## PdNiTe (space group P4/nmm, No. 129)
r2SCAN+rVV10 results
unit cell volume (6 atoms): 99.96 Å³
volume per atom: 16.66 Å³

## La3YSe4 (space group Pm-3m)
PET-OMAD-S (machine-learned potential) results
unit cell volume: 210.1 Å³
number of formula units Z: 1

## cubic Laves phase Fe$_{2}$Gd
PET-OMat (a learned potential that was trained on PBE), at its own relaxed structure and not DFT's results
unit cell volume (24 atoms): 381.6 Å³

## Ca$_{2}$P (space group R-3m, No. 166)
vdW-DF-cx results
unit cell volume (hexagonal axes): 295.6 Å³
number of formula units Z: 3

## IrRhGd$_{2}$B$_{4}$ (space group P2$_{1}$/m, No. 11)
r2SCAN+rVV10 results
unit cell volume (16 atoms): 202.2 Å³

## Ce2Y2O7 (space group Fd-3m)
r2SCAN results
unit cell volume (Z = 8): 1277 Å³

## GaTa$_{5}$B$_{2}$ (space group I4/mcm, No. 140)
PBE results
unit cell volume: 462.7 Å³
number of atoms in the cell: 32

## tetragonal PdO (space group P4$_{2}$/mmc, No. 131)
r2SCAN+rVV10 results
unit cell volume: 49.52 Å³
number of formula units Z: 2